At the r2SCAN+U level, EuFe2Cl8 (P2/c) shows a mean atomic spin moment of europium including its induced spin density of 6.91 Bohr magnetons and a mean atomic spin moment of iron including its induced spin density of 4.95 Bohr magnetons.
At the PBEsol level, intermetallic AgAuSn8 (C222) shows a heat of formation of -0.07 eV per atom.
In experiments on KNbO3 (Pm-3m), the C11 is 255 GPa (cubic, high-temperature cubic phase), the C12 is 80 GPa (cubic perovskite) and the C44 is 90 GPa (cubic, high-temperature cubic phase). At the r2SCAN level, KNbO3 (potassium niobium oxide) (Pm-3m) shows a C11 of 425 GPa, a C12 of 80.9 GPa and a C44 of 101 GPa.
At the r2SCAN level, Ba3InSi (C2/m) shows a C44 of 10.2 GPa, a C55 of 8.2 GPa, a C66 of 8.1 GPa, a C15 of -6.1 GPa, a C25 of -2.3 GPa and a C35 of -4.8 GPa.
According to r2SCAN, UZrS3 (uranium zirconium sulfide) (Pnma) has a mean Bader charge on uranium atoms of 1.86 e, a mean Bader charge on zirconium atoms of 1.95 e and a mean Bader charge on sulfur atoms of -1.27 e.
According to PBEsol, a neutral Au-on-Sb antisite (10-fold site) in Au7Sb3 (P-1) (30-atom cell) has a near-Fermi-level density of states (DOS, window half-width ≈ 0.4 eV) of 0.386 states/eV per atom.
At the HSE06 level, Cu substituting for Pt in Ca2PtAu (Amm2) (1 in 6) shows a near-Fermi-level density of states (DOS, window half-width ≈ 0.4 eV) of 0.322 states/eV per atom.
At the r2SCAN+rVV10 with HSE06 band edges level, monoclinic ScNbO4(110) covered by face-centered cubic Pd(111) (remark: this method failed a lab check: a barrier's change between two metals on one substrate) shows an electron Schottky barrier of 1.84 eV and a hole Schottky barrier of 3.30 eV.
According to r2SCAN+rVV10, Fm-3m NbC(100) on P63/mmc Tm(0001) has a W_sep of 3.08 J m-2, a shortest nearest-neighbor distance across the interface of 2.38 Å and a Φ(film) − Φ(substrate) of 0.24 eV.
According to r2SCAN, Sr4As2ClBr (P-1) has a hole conductivity effective mass (directional harmonic mean) of 0.381 m_0 and an E − E(P2/m order, 46% unlike pairs) of 33.26 meV/atom.
At the r2SCAN+rVV10 level, C6H8Cl2N4S2 (P21/c) shows a heat of formation of -0.22 eV per atom.
At the PBEsol level, Li3CrTi4N8 (lithium chromium titanium nitride) (C2/m) shows a heat of formation of -1.18 eV per atom.